r²SCAN gives alpha-AgCuPO$_{4}$ an energy above hull of 3 meV/atom, a cohesive energy of 4.57 eV/atom and a density of 5.40 g/cm³.

r²SCAN gives LuP5O14 [C2/c] an energy above hull of 0.0 meV/atom, a cohesive energy of 5.57 eV/atom and a density of 3.65 g/cm³.

r²SCAN+U gives orthorhombic cerium ultraphosphate (CeP$_{5}$O$_{14}$) [Pmna, No. 53] an energy above hull of 0.0 meV/atom and a density of 3.24 g/cm³. When CeP5O14 (P21/c) is measured, the density is 3.5 g/cm³.

r²SCAN+rVV10 predicts that orthorhombic NH$_{4}$PbI$_{3}$ [Pnma, No. 62] has an energy above hull of 2 meV/atom, a cohesive energy of 2.98 eV/atom, a density of 4.79 g/cm³ and a formation energy with spin-orbit coupling of -0.543 eV/atom.

r²SCAN+rVV10 gives trigonal BaAg$_{2}$Te$_{2}$ [P$\bar{3}$m1, No. 164] an energy above hull of 36 meV/atom, a cohesive energy of 3.60 eV/atom, a density of 6.57 g/cm³ and a formation energy with spin-orbit coupling of -0.874 eV/atom.

r²SCAN+rVV10 gives triclinic C$_{22}$H$_{36}$CuN$_{6}$O$_{12}$ [P$\bar{1}$, No. 2] an energy above hull of 136 meV/atom, a cohesive energy of 4.62 eV/atom and a density of 1.67 g/cm³.

r²SCAN gives Li4Y3PuSe8 [R-3m] an energy above hull of 1 meV/atom, a cohesive energy of 4.54 eV/atom, a density of 5.16 g/cm³ and a formation energy with spin-orbit coupling of -1.903 eV/atom.

r²SCAN+U predicts that monoclinic AgCo$_{3}$(HPO$_{4}$)$_{2}$(PO$_{4}$) [C2/c, No. 15] has an energy above hull of 0.0 meV/atom and a density of 4.38 g/cm³.

r²SCAN predicts that MgGeB2O6 [C2/c] has an energy above hull of 88 meV/atom, a cohesive energy of 5.89 eV/atom and a density of 4.09 g/cm³.

r²SCAN+rVV10 gives monoclinic Cs$_{2}$SnAsH [P2$_{1}$/m, No. 11] an energy above hull of 1 meV/atom, a cohesive energy of 2.54 eV/atom, a density of 4.48 g/cm³ and a formation energy with spin-orbit coupling of -0.460 eV/atom.

r²SCAN+rVV10 predicts that C13H14N2O2 [P-1] has an energy above hull of 161 meV/atom, a cohesive energy of 4.97 eV/atom and a density of 1.39 g/cm³.

r²SCAN+rVV10 predicts that hexagonal Sr$_{3}$SbAs$_{2}$ [P$\bar{6}$2m, No. 189] has an energy above hull of 21 meV/atom, a cohesive energy of 3.69 eV/atom, a density of 4.51 g/cm³ and a formation energy with spin-orbit coupling of -1.231 eV/atom.

r²SCAN predicts that triclinic Sr$_{16}$Cu$_{8}$O$_{23}$ [P$\bar{1}$, No. 2] has an energy above hull of 17 meV/atom, a cohesive energy of 4.97 eV/atom and a density of 5.44 g/cm³.

r²SCAN gives In2HfO5 [Pnma] an energy above hull of 109 meV/atom, a cohesive energy of 5.64 eV/atom, a density of 7.91 g/cm³ and a formation energy with spin-orbit coupling of -2.471 eV/atom.

r²SCAN+rVV10 predicts that Sm(NO3)3·6H2O [P-1] (remark: 4f levels left out) has an energy above hull of 0.0 meV/atom and a density of 2.52 g/cm³. When it is measured, the density is 2.375 g/cm³.

r²SCAN predicts that Rb6NpO6 [R-3] has an energy above hull of 0.0 meV/atom, a cohesive energy of 4.05 eV/atom, a density of 5.01 g/cm³ and a formation energy with spin-orbit coupling of -2.078 eV/atom.